DFT results

[GAM] MgBe7S5Se3 (space group P3m1): volume = 17 Å³ per atom